Compound; Space group; Case; Method; Remark; Result
SrCaZn2O2Te2; P3m1; -; DFT (r2SCAN); -; formation enthalpy -1.80 eV/atom
Ta₅Mo₂; C2/m, No. 12; -; DFT (r2SCAN); -; "average Bader volume of Ta 17.1 Å3; average Bader volume of Mo 17.8 Å3"
LiAl(PO₄)F; P-1, No. 2; -; DFT (r2SCAN); -; "effective mass of holes at 9° to the b-axis 2.1 m_0; hole effective mass at 16° from [101] 12 m_0; hole effective mass at 13° from [10−1] 23 m_0"
Li₃AsO₄; P-43n, No. 218; (001)-plane biaxial strain: +3%; DFT (PBEsol); -; "photon energy at which the absorption coefficient reaches 10 μm⁻¹ 4.651 eV; optical reflectivity at a wavelength of 589 nm 8.816 %; index of refraction at 589 nm 1.845; extinction coefficient κ (λ = 589 nm) 0.000; index of refraction at 193 nm 1.907; extinction coefficient κ (λ = 193 nm) 0.775"
Y₄ZrN₅; I4/mmm, No. 139; -; DFT (r2SCAN); -; "D_calc 6.11 g/cm^3; decomposition energy (negative if stable) 25 meV/atom; cohesion energy 6.56 eV/atom; Fermi-level density of states 0.14 per eV per atom"
amorphous In₀.₇₈Ga₀.₂₂O₁.₅; -; -; r²SCAN+rVV10; "a learned potential made the glass; this method failed its lab check; its conductivities tend to be low"; κAF(600 K) 0.892 W/(m·K)
ordered AuIn₀.₅Ga₀.₅; C2/m, No. 12; -; DFT (r2SCAN); -; "spectral width of the indefinite-permittivity range 0.00 eV; mean imaginary dielectric constant ε₂ due to interband transitions at wavelengths of 800 to 2500 nm 42"
NdPmO₂S; P3m1, No. 156; -; DFT (r2SCAN); 4f levels left out; "convex hull distance ΔE_hull 1 meV/atom; D_calc 6.37 g/cm^3"
ZnSnSbP; Cc; temperature: 300, mass of: P, mass: 121.8; Boltzmann equation in r²SCAN+rVV10, with P's mass set to 121.8; -; "share of κ_lat due to interband phonon tunnelling at 300 K (r2SCAN, Boltzmann equation, mass substitution on one element) 0.79 %; Γ_4ph/Γ_total of heat-carrying phonons at 300 K (r2SCAN, BTE, mass of one element changed) 10.4 %; phonon MFP at 50% κL accumulation at 300 K from the r2SCAN BTE with the atomic mass of one element modified 165.7 nm; lattice thermal conductivity along the a axis at 300 K from the Boltzmann transport equation in r2SCAN with the atomic mass of one element changed 13.26 W/(m·K); κl,b (300 K, BTE, r2SCAN, mass substitution on one element) 12.88 W/(m·K); lattice thermal conductivity along the c axis at 300 K (BTE, r2SCAN, one element's mass modified) 13.66 W/(m·K)"
cubic ZnS(110) with a tetragonal CuGaS₂(110) overlayer; -; -; r²SCAN+rVV10; -; valence band offset of CuGaS₂ with respect to ZnS 1.14 eV
NaPb₂CeTe₄; P2/m, No. 10; -; r²SCAN+rVV10; -; "convex hull distance ΔE_hull 33 meV/atom; cohesion energy 3.71 eV/atom; D_calc 6.68 g/cm^3; ΔEf with SOC -0.935 eV/atom"
Cs₂Ni₃F₈; C2/m, No. 12; -; r²SCAN+U; the magnetic order is undecided; "site magnetic moment (max.) 1.75 μB; saturation magnetization 0.10 T; energy gain of the FM state over the most stable alternative spin configuration 0.0 meV per magnetic atom"